{"formula": "ZrBi2", "sg": "Pnnm", "xc": "r²SCAN+rVV10", "energy above the hull (EAH) [meV atom⁻¹]": 0.0, "atomization energy per atom [eV atom⁻¹]": 4.08, "density of states at the Fermi level [per eV per atom]": 0.21, "bare Sommerfeld coefficient [mJ/(mol K²)]": 1.50, "ρ_calc [g/cc]": 10.5, "formation energy per atom including spin-orbit coupling [eV atom⁻¹]": -0.360}
{"formula": "MgSr2Zn2", "sg": "P4/mbm", "xc": "r²SCAN", "energy above the hull (EAH) [meV atom⁻¹]": 50, "atomization energy per atom [eV atom⁻¹]": 1.79, "density of states at the Fermi level [per eV per atom]": 0.87, "bare Sommerfeld coefficient [mJ/(mol K²)]": 10.25, "ρ_calc [g/cc]": 3.69}